Task: estimate the DFT-PBEsol result for GdOCl (P4/nmm) (+3% uniaxial strain along [001], other dimensions held).
Answer: average nearest-neighbor distance ⟨dNN⟩ 2.538 Å, minimum first-shell distance around Cl 3.076 Å and longest center-to-vertex distance in the Cl coordination polyhedron 3.903 Å